BaSnS3 (space group C2/m) by r2SCAN => volume of the conventional unit cell (Z = 4) 579.0 Å³, volume per atom 28.95 Å³
SrErCd4 (space group P6/mmm) by r2SCAN => unit-cell volume 161.2 Å³, number of atoms in the cell 6
orthorhombic Cu2SnSeS2 (space group Cmc2_1) by r²SCAN+rVV10 => unit cell volume (Z = 4) 497.8 Å³
monoclinic ScPt2Si2 (space group C2/m) by HSE12 => unit-cell volume 163.4 Å³, number of atoms in the cell 10
tetragonal Cs2InPBr6 (space group P4/mmm) by SevenNet-l3i5 (machine-learned potential) => conventional cell volume 347.9 Å³, number of formula units Z 1
orthorhombic TiNbSi4 (space group F222) by r2SCAN => volume of the conventional unit cell (24 atoms) 342.8 Å³
monoclinic Ti2AgAl5 (space group P2) by EAM (force field) => unit cell volume (8 atoms) 138.1 Å³, volume per atom 17.26 Å³
tetragonal ordered Ge0.5Si0.5O2 (space group I-4) by HSE06 => volume of the conventional unit cell (12 atoms) 189.1 Å³
BaIr2Sb2 (space group I4/mmm) by PET-OMat-S (machine-learned potential) => conventional cell volume 256.9 Å³, number of formula units Z 2
GdRh2 (space group Fd-3m) by HSE06 => volume of the conventional unit cell (24 atoms) 423.1 Å³
hexagonal SrAl2Bi2 (space group P6_3/mmc) by PET-OMAD-S (machine-learned potential) => volume of the unit cell (10 atoms) 314.7 Å³
rhombohedral NaH3F4 (space group R32) by r2SCAN => volume of the conventional unit cell (hexagonal axes) 263.5 Å³, number of atoms in the cell 24
triclinic CaZrSiGeO7 (space group P1) by r2SCAN => cell volume 143.2 Å³, number of atoms in the cell 11, volume per atom 13.01 Å³
hexagonal Ca4Ta2O9 (space group P6_3/m) by r2SCAN => unit cell volume (30 atoms) 416.1 Å³
orthorhombic Zr2MoSi6 (space group C222) by vdW-DF2 => cell volume 300.1 Å³, number of atoms in the cell 18
hexagonal barium iridium trioxide (BaIrO3) (space group P6_3mc) by PBEsol => unit cell volume (Z = 2) 146.6 Å³, volume per atom 14.66 Å³
tetragonal caesium lead bromide (CsPbBr3) (space group I4/mcm) by PBEsol => unit-cell volume 784.4 Å³, number of atoms in the cell 20
type-IX clathrate Ba6Ge25 by HSE06 => conventional cell volume (Z = 4) 3141 Å³
monoclinic In2Ag3Sn2 (space group C2/m) by LDA => conventional cell volume 291.8 Å³, number of formula units Z 2, volume per atom 20.85 Å³
cubic Er3Au3Sb4 (space group I-43d) by r2SCAN => unit cell volume (40 atoms) 950.8 Å³
cubic YPb3 (space group Pm-3m) by PBEsol => unit-cell volume 111.1 Å³, number of atoms in the cell 4, volume per atom 27.77 Å³
tetragonal MgTiN2 (space group I4_1/amd) by r2SCAN => cell volume V (16 atoms) 155.0 Å³
Mg4Ag3 (space group R-3) by r2SCAN => volume of the conventional unit cell (hexagonal axes, 42 atoms) 776.2 Å³
orthorhombic Zr2AgIn (space group Cmmm) by SG4 => unit cell volume (Z = 2) 161.6 Å³, volume per atom 20.20 Å³
cubic K2SnWO6 (space group Fm-3m) by r2SCAN => unit-cell volume (Z = 4) 508.4 Å³, volume per atom 12.71 Å³
GaAl3SbPAs2 (space group Amm2) by r²SCAN+D3(BJ) => unit cell volume 374.4 Å³, number of formula units Z 2
rhombohedral Cd3Zn2SSe4 (space group R3m) by PBEsol => unit cell volume (hexagonal axes) 754.5 Å³, number of formula units Z 3
tetragonal Ti2TaCo (space group P4/mmm) by r2SCAN => volume of the unit cell 60.81 Å³, number of atoms in the cell 4, volume per atom 15.20 Å³
monoclinic NaLu2NbO6 (space group P2_1/c) by PBEsol => unit-cell volume 245.6 Å³, number of formula units Z 2
tetragonal VAu (space group P4/mmm) by PBE => cell volume (2 atoms) 31.96 Å³
K2TiBr4I2 (space group C2/m) by HSE06 => volume of the unit cell (Z = 2) 657.5 Å³
FeNi4 (space group I4/m) by PBEsol => cell volume V (Z = 2) 105.5 Å³